Cu2HgSiSe2S2 (space group Fmm2) / r2SCAN meta-GGA / ratio of bulk modulus to shear modulus: 2.64 / longitudinal acoustic velocity: 4.32 km/s / transverse wave speed cT: 2.17 km/s / mean sound speed: 2.43 km/s / ΘD: 263 K / κ_min: 0.64 W m⁻¹ K⁻¹
15R-carborundum / r2SCAN meta-GGA / energy of the nonpolar reference structure relative to the polar phase: 766 meV atom⁻¹